Calculated properties

Task: estimate the DFT (r2SCAN) result for Ca$_2$Sc$_3$GaB$_4$O$_{14}$ in #146.
Answer: unit cell volume (hexagonal axes) 1084 Å³ and number of atoms in the cell 72

Task: estimate the rev-vdW-DF2 result for NbW$_3$S$_4$Se$_4$ in #187.
Answer: unit cell volume 233.9 Å³ and number of atoms in the cell 12

Q: What does DFT-PBEsol give for NaIn$_4$I$_5$ in #166?
A: The unit cell volume (hexagonal axes, Z = 3) is 1148 Å³.

Task: estimate the r2SCAN+U+rVV10 result for Cu$_2$Si$_4$O$_9$ in #14.
Answer: unit cell volume (60 atoms) 851.4 Å³

Task: estimate the WC result for BeZnGe2As4 in I-4.
Answer: unit cell volume 336.9 Å³ and number of formula units Z 2

Task: estimate the DFT-PBEsol result for Mg2Be3S4Se in Imm2.
Answer: unit cell volume 355.9 Å³, number of formula units Z 2 and volume per atom 17.79 Å³

Q: What does DFT (r2SCAN) give for In$_3$AlN$_2$Sb$_2$ in #35?
A: The unit cell volume is 354.9 Å³ and the number of formula units Z is 2.

Q: What does r2SCAN+rVV10 give for EuZn2Sn2 in P4/nmm?
A: The unit cell volume (10 atoms) is 232.3 Å³ and the volume per atom is 23.23 Å³.

Q: What does hybrid DFT (HSE06) give for Na$_2$CuCoF$_6$ in #14?
A: The unit cell volume (Z = 2) is 238.4 Å³ and the volume per atom is 11.92 Å³.

Q: What does r2SCAN+rVV10 give for AgCuZnGeO$_4$ in #82?
A: The unit cell volume (16 atoms) is 200.2 Å³.

Task: estimate the WC result for Pd$_3$Cd in #221.
Answer: unit cell volume 61.99 Å³ and number of atoms in the cell 4

Q: What does WC give for Si$_3$Ge in #115?
A: The unit cell volume is 82.95 Å³, the number of formula units Z is 1 and the volume per atom is 20.74 Å³.